Formula; Symmetry; Functional; Remark; Result
Y2ZrC3; C2/m; PBEsol; -; "conventional cell volume 176.5 Å³; number of atoms in the cell 12"
AsRhRuSi; #31; PBEsol; -; cell volume (8 atoms) 113.5 Å³
BaMnO6Os; #163; PET-OMat-S (machine-learned potential); -; "unit-cell volume 272.7 Å³; number of atoms in the cell 18"
Cs3O2S2V; #44; PBEsol+U; -; "volume of the unit cell (16 atoms) 499.8 Å³; volume per atom 31.24 Å³"
GePrPtSi2; #44; r2SCAN; -; unit cell volume (10 atoms) 187.3 Å³
Mg2Mo3O8; #186; HSE06; doubtful: the cells may differ in a second way, such as a distortion that only some of them made, so their differences needn't come from the stated change; "conventional cell volume 293.7 Å³; number of formula units Z 2"
AgSe2Tl; #12; r2SCAN; -; "cell volume (8 atoms) 187.0 Å³; volume per atom 23.37 Å³"
Si3C2Ge; P3m1; rev-vdW-DF2; -; "volume of the unit cell 167.1 Å³; number of atoms in the cell 12"
PbLa3W4O14; C2/m; r2SCAN+U; -; unit-cell volume (Z = 2) 602.8 Å³
BaCl3O3Re; #4; r2SCAN; -; volume of the conventional unit cell (16 atoms) 362.2 Å³
Al3Pt; #63; r2SCAN; -; unit cell volume (Z = 4) 238.7 Å³
HfO8Pb6; #225; PBEsol; -; "unit cell volume 1061 Å³; number of formula units Z 4"
La2STeH2; P-3m1; PBEsol; -; "cell volume V 117.0 Å³; number of atoms in the cell 6"
Hg4SbTe3; #215; r2SCAN+rVV10; -; unit cell volume (Z = 1) 274.4 Å³
ordered Hg0.5Cd0.5Se; #122; HSE06+D3; -; unit cell volume (16 atoms) 446.7 Å³
K3Na2Mn5O10; C2/m; r2SCAN+U+rVV10; -; "cell volume V 475.6 Å³; number of formula units Z 2; volume per atom 11.89 Å³"